Simulation summary

orthorhombic ordered Ba0.5Sr0.5Si (Pmc21, no. 26) / DFT (r2SCAN) / spectral reflectance R(λ) at 450 nm: 44 % / spectral reflectance R(λ) at 550 nm: 32 % / spectral reflectance R(λ) at 633 nm: 42 % / spectral reflectance R(λ) at 650 nm: 42 %
Y2MnIr3 (R-3m) / DFT (r2SCAN) (remark: metallic, and in good metals electrons carry most of the heat) / B/G: 2.31 / speed of longitudinal sound waves: 4.61 km s⁻¹ / transverse wave speed cT: 2.42 km s⁻¹ / average sound speed v_avg: 2.70 km s⁻¹ / Debye temperature θD: 309 K / κ_min: 0.77 W m-1 K-1
amorphous 91HfO2–9SiO2 (mol%) / r²SCAN+rVV10 (remark: a learned potential made the glass) / density ρ: 8.77 g/cm3
tetragonal BaRu4Ge4 (I4/m, no. 87) / DFT (r2SCAN) (remark: metallic, and in good metals electrons carry most of the heat) / B/G: 2.75 / speed of longitudinal sound waves: 5.03 km s⁻¹ / transverse wave speed cT: 2.49 km s⁻¹ / average sound speed v_avg: 2.79 km s⁻¹ / Debye temperature θD: 315 K / κ_min: 0.80 W m-1 K-1
tetragonal Ag2InBS4 (I-4, no. 82), tin incorporated on the indium sublattice (SnIn) / r²SCAN with HSE06 band edges (remark: further charges may be stable) / emission FWHM at 300 K for hole capture in charge state -1: 0.48 eV
monoclinic Co2P2O7 (P21/c, no. 14), absolute temperature 300 K / r²SCAN+U / lattice contribution to the thermal conductivity: 1.7 W m-1 K-1 / κL (isotopically pure): 1.7 W m-1 K-1 / lattice thermal conductivity at a crystallite size of 100 nm: 1.5 W m-1 K-1 / lattice contribution to the thermal diffusivity: 0.66 mm²/s / CV: 2.55 MJ/(m³ K)
tetragonal TaTiSb (P4/nmm, no. 129) / DFT (PBEsol) / mean atomic volume: 18.4 Å³/atom
triclinic RbTeS3 (P-1, no. 2) / hybrid DFT (HSE06) / calculated band gap: 2.20 eV
orthorhombic Rb2Pd3US6 (Fmmm, no. 69) / r²SCAN+U and PBEsol+U / static dielectric constant ε0: 13.6
Co(0001) bonded to ilmenite-structured MgTiO3(0001) / r²SCAN+rVV10 with HSE06 band edges / Schottky barrier Φn: 2.04 eV
Yb2CdS4 (Fd-3m) / rVV10 / E_form: -1.44 eV per atom
monoclinic K2Ag2TeSe4 (C2/m, no. 12) / hybrid DFT (HSE06) / calculated direct gap Eg^dir: 0.41 eV / calculated Eg^SOC: 0.16 eV / calculated minimum direct band gap with spin-orbit coupling: 0.35 eV
MgZnTe2 (P-4m2) / r²SCAN+rVV10 and r²SCAN / most intense Raman peak: 55 cm^-1 / percentage of the total Raman spectral area in the strongest line: 70 / Raman efficiency (strongest line): 91 ×10⁻⁹ per cm per sr / total Raman scattering efficiency: 130 ×10⁻⁹ per cm per sr / average electronic dielectric constant: 6.26
Ge2Te3 (P-1), gap: own, wavelength: 365, period: 100, width: 30, height: 150 / r²SCAN+rVV10, with independent particles / film RI at 365 nm: 3.12 / k (film, λ = 365 nm): 1.67
alpha-V2O5 (Pmmn), interstitial H / hybrid DFT (HSE06) / emission FWHM at 300 K for hole capture in charge state 0: 0.68 eV
hexagonal Zr5Al4 (P63/mcm, no. 193), tin incorporated on the aluminum sublattice (SnAl) (13-fold site), 1 out of 16 / DFT (PBEsol) / N(E) within ~0.4 eV of EF: 0.862 states/eV per atom
orthorhombic Mg2In2Sn3 (Cmmm, no. 65) / DFT (r2SCAN) / 5s orbital population per In atom (occupied states): 1.3 / In 5s-band center vs. EF (occupied states): -5.24 eV / 5p orbital population per In atom (occupied states): 2.3 / In 5p-band center vs. EF (occupied states): -3.07 eV / 5s orbital population per Sn atom (occupied states): 1.7 / Sn 5s-band center vs. EF (occupied states): -6.66 eV
trigonal BaCd2P2 (P-3m1, no. 164) / r²SCAN+rVV10 / specific heat capacity at constant volume cV (T = 298 K): 0.278 J/(g K)
monoclinic Ag2HgSiTe3Se (Cm, no. 8), valence-band holes / HSE06+SOC / largest ratio of power factor to scattering time at 300 K with a thermopower of at least 100 μV/K in magnitude: 3.2 ×10¹⁰ W/(m K² s) / largest ratio of power factor to scattering time at 600 K with a thermopower of at least 100 μV/K in magnitude: 20 ×10¹⁰ W/(m K² s)
monoclinic Rb2BrF6 (C2/m, no. 12) / DFT (r2SCAN) / energy above the hull (EAH): 54 meV/atom / cohesive energy per atom: 2.76 eV per atom / density ρ: 3.92 g/cm3
tetragonal Zn3I2Cl4 (P-4m2, no. 115) / r²SCAN+rVV10 / density of states effective mass for electrons: 0.38 m₀ / effective density of states in the conduction band at 300 K: 5.9e+18 cm^-3 / energy offset of the second conduction band from the first: 0.65 eV / hole effective mass: 0.90 m₀ / density-of-states mass md* for holes: 3.7 m₀ / valence band effective density of states Nv at 300 K: 1.8e+20 cm^-3
rhombohedral GdH2Br (R-3m, no. 166) / hybrid DFT (HSE06) / calculated band gap: 2.54 eV [experiment: GdH2Br (phase not stated): band gap = 2.66 eV]
orthorhombic Na2CdCl4 (Pbam, no. 55), valence-band holes / r²SCAN+SOC / thermopower S with 1e+18 carriers/cm³ at 300 K: 746 uV/K / thermopower S with 1e+19 carriers/cm³ at 300 K: 548 uV/K / thermopower S with 1e+20 carriers/cm³ at 300 K: 352 uV/K / thermopower S with 1e+21 carriers/cm³ at 300 K: 168 uV/K
trigonal Mg2ScPd2 (P-3m1, no. 164), copper incorporated on the magnesium sublattice (CuMg), 1 out of 12 / DFT (PBEsol) / energy of substitution: 0.88 eV